When S₃ScSi [R3̄, No. 148] is calculated with r2SCAN+rVV10, the total magnetic moment is 0.00 μB per formula unit.
When Cu₃Sb₂Sr [C2/m, No. 12] is calculated with r2SCAN, the total magnetic moment is 0.00 μB per formula unit.
We ran r2SCAN on Co₂KS₂ [I4/mmm, No. 139] (remark: the magnetic order is undecided) and found that its total magnetic moment is 0.00 μB per formula unit.
When CrN₂Zn [Pna2₁, No. 33] is calculated with r2SCAN, the total magnetic moment is 2.0 μB per formula unit.